| crystal | symmetry | theory | theoretical bandgap energy [eV] |
|---|---|---|---|
| In2SbAsS6 | Pmn21 | B3LYP | 2.42 |